When orthorhombic Ag₃Au₂Zn intermetallic in Cmmm, orthorhombic is calculated with DFT (r2SCAN), the interband part of Im ε(ω) at a photon energy of 0.5 eV is 79, the interband part of Im ε(ω) at a photon energy of 0.75 eV is 31, the interband part of Im ε(ω) at a photon energy of 1 eV is 15, the interband part of Im ε(ω) at a photon energy of 1.25 eV is 9.2, the interband part of Im ε(ω) at a photon energy of 1.5 eV is 5.2 and the interband part of Im ε(ω) at a photon energy of 2 eV is 3.7.

We ran r2SCAN + SOC on n-type conduction in rhombohedral ZnAlAsS in R3m, rhombohedral and found that its thermopower S with 1e+18 carriers/cm³ at 900 K is -443 μV K⁻¹, its thermopower S with 1e+19 carriers/cm³ at 900 K is -252 μV K⁻¹ and its thermopower S with 1e+20 carriers/cm³ at 900 K is -116 μV K⁻¹.

We ran r2SCAN+rVV10 on monoclinic Ba₅WN₅ (barium tungsten nitride) in C2/m, monoclinic and found that its mh* (4° from a) is 0.94 mₑ, its effective mass of holes in the b direction is 2.1 mₑ and its hole effective mass mh* at 4° from the (001) normal is 8.9 mₑ.

When the niobium trisulfide-I(100) surface in P-1, triclinic (terminated by S over S and Nb, from the bulk band edges) is calculated with r2SCAN+rVV10, the surface ionization energy is 4.77 eV.

We ran DFT (r2SCAN) on monoclinic VMoPt₆ intermetallic in C2/m, monoclinic and found that its DOS(EF) (with SOC) is 0.63 per eV per atom.

When the sulfur self-interstitial (Sᵢ) in hexagonal molybdenum sulfide selenide in P-6m2, hexagonal (at the defect's most favorable μ limit) is calculated with r2SCAN+rVV10 with HSE06 band edges (remark: further charges may be stable), the formation energy with the Fermi level at midgap is 3.43 eV.

We ran r2SCAN+rVV10 on NaLiScCl5 in C2/c and found that its hole effective mass at 12 degrees from the crystallographic c direction is 1.7 mₑ, its effective mass of holes at 12° to the bc-plane normal is 4.9 mₑ and its effective mass of holes in the b direction is 5.6 mₑ.

We ran DFT (r2SCAN) on tetragonal RbBaAg₂Te₄ (rubidium barium silver telluride) in I4mm, tetragonal and found that its formation energy of the most stable exchange antisite pair is 0.11 eV.

When FeGe2 in I4/mcm is calculated with HSEsol (remark: in its own antiferromagnetic order), the net magnetization is 0.00 μB/atom.

We ran hybrid DFT (HSE06) on monoclinic Sc₅YN₆ (scandium yttrium nitride) in P2/m, monoclinic and found that its calculated E_gap is 0.90 eV.

We ran r2SCAN with HSE06 band edges on substitutional fluorine on the oxygen site (F(O)) in monoclinic Al₂Si₂O₇ in C2/m, monoclinic (2c lattice site at (0, 0, 0.5) in reduced coordinates) (remark: further charges may be stable; The perfect crystal gains by a distortion that a defect or a carrier set off in another calculation, so it is probably unstable at 0 K, and these numbers are for the undistorted form) and found that its transition level ε(+/-) measured from the VBM is 5.27 eV and its transition level ε(+/-) measured down from the CBM is 2.03 eV.

When SrHg2In2 in I4/mmm is calculated with DFT (PBEsol), the average DOS within approximately ±0.4 eV of the Fermi level is 0.392 states/eV per atom.

We ran DFT (r2SCAN) on orthorhombic Co₃Al₂B₂ (cobalt aluminum boride) in Cmmm, orthorhombic (remark: metallic, and in good metals electrons carry most of the heat) and found that its B/G ratio is 1.66, its longitudinal sound velocity is 7.74 km/s, its transverse elastic wave velocity vt is 4.48 km/s, its average sound velocity is 4.97 km/s, its Debye temperature TD is 694 K and its theoretical minimum κL is 2.0 W/(m·K).

When Mn on Zr's site in Bi2PdZrO6 in C2 is calculated with r2SCAN with HSE06 band edges (remark: further charges may be stable; Its formation energy is below zero at every Fermi level, so either the crystal takes up this defect in bulk, or a competing phase that would limit it isn't listed), the 0–0 transition energy for hole capture starting from charge state -1 is 1.60 eV, the E_rel (h⁺ capture at q = -1) is 0.63 eV, the mean energy of the phonons coupled to hole capture by a centre of charge -1 is 45 meV, the lower bound on the Huang–Rhys factor S for hole capture in charge state -1 is 14.1, the classical activation barrier to radiationless hole capture at a centre of charge -1 is 0.37 eV and the PL peak position for radiative hole capture by the -1 charge state is 0.97 eV.

When Sc3Cu in Immm is calculated with DFT (r2SCAN), the energy width ΔE of the hyperbolic window is 0.00 eV and the mean interband ε″ (800–2500 nm) is 31.

When substitutional aluminum on the silicon site (Al(Si)) in monoclinic silica in Cc, monoclinic (4a position with (x, y, z) = (0, 0.13, 0)) is calculated with r2SCAN with HSE06 band edges (remark: further charges may be stable), the free-to-bound emission linewidth at 300 K (electron capture in charge state 0) is 0.87 eV.

When Rb2BaH4 in I-42d is calculated with hybrid DFT (HSE06), the calculated direct band gap is 3.93 eV and the calculated band gap with SOC is 3.81 eV.

When Sm on Cd's site in CdAl4As4Se in R3m is calculated with r2SCAN with HSE06 band edges (remark: further charges may be stable), the emission FWHM at 300 K for hole capture in charge state -1 is 0.34 eV.

When monoclinic CdNpVO₆ (cadmium neptunium vanadium oxide) in C2/c, monoclinic is calculated with r2SCAN+U, the E above hull is 77 meV/atom and the density is 6.41 g/cm^3.

When orthorhombic BaPtP₂O₇ in Pnma, orthorhombic is calculated with DFT (r2SCAN), the number of electrons in occupied 2p states per O atom is 4.8 and the normalized first moment of the occupied O 2p projected density of states about the VBM is -5.78 eV.

We ran DFT (r2SCAN) on orthorhombic La₃BiO₄Se₃ in Amm2, orthorhombic and found that its linear pressure coefficient of Eg is 13.0 meV/GPa, its calculated band-gap deformation potential dE_g/d ln V is -1.06 eV, its calculated hydrostatic deformation potential of the lowest direct gap (dE/d ln V) is -1.06 eV and its bulk modulus under hydrostatic loading is 81.7 GPa.

We ran DFT (r2SCAN) on cubic TiVFe₄ intermetallic in F-43m, cubic and found that its absorption cross section per unit volume of a small sphere in water from 400 to 700 nm is 13 μm²/μm³ and its absorption cross section per unit volume of a small sphere in water from 700 to 1350 nm is 3.6 μm²/μm³.

We ran r2SCAN+rVV10 on Ca2SiTe4 in Pnma and found that its E above hull is 50 meV/atom, its cohesive energy per atom is 3.84 eV atom⁻¹, its density is 4.18 g/cm^3 and its formation energy per atom including spin-orbit coupling is -1.078 eV atom⁻¹.

We ran WC on orthorhombic Ga₄Sb₄P₅As₃ in Pmm2, orthorhombic and found that its volume per atom is 22.0 Å³ per atom.